First-principles data

With WC, we obtain for a neutral Mo vacancy in TiNbMo2Al12 in I4/mmm (32-atom cell) a density of states within about 0.4 eV of the Fermi level of 0.306 states/eV per atom. With AM05, we obtain for CuGaNiSr in R3m a theoretical band gap of 0.00 eV. With HSE06, we obtain for the (0001) surface of W3Se2S4 in P3m1 (ending in S over W, S, S, W, S and Se, from the bulk band edges) a surface electron affinity of 4.07 eV. With r2SCAN+rVV10 shifted to the HSE06 gap, we obtain for Ag2Se2SnTe in Cmc2_1 a theoretical onset above band gap of 0.03 eV, an onset of direct absorption at 10 per μm of 1.74 eV, a direct absorption at 589 nm of 20 per μm and an efficiency of an ideal solar cell 0.5 μm thick by direct absorption of 23.9 %. Calculations on GaGeLaMg2 in I4mm with r2SCAN yield a site moments (La) of 0.10 μB. With r2SCAN+rVV10, we obtain for the (0001) surface of Sr3Mg2Cu2Sb4 in P-3m1 (ending in Mg over Sb, from the bulk band edges) a surface ionization energy of 3.07 eV. With r2SCAN, we obtain for CoH in P6_3/mmc a shear modulus of 115 GPa and a Young's modulus of 294 GPa. With r2SCAN+U, we obtain for FeO6OsRa in P312 an energy above hull of 14 meV/atom, a density of 6.82 g/cm³ and a formation energy with spin-orbit coupling of -1.800 eV/atom.